Calculated properties

formula	symmetry	functional	result
trigonal Ti3PO2	P-3m1	DFT-PBEsol	unit-cell volume (6 atoms) 67.12 Å³
cubic MnCo4Al3	Im-3m	DFT-r2SCAN	unit-cell volume (16 atoms) 181.0 Å³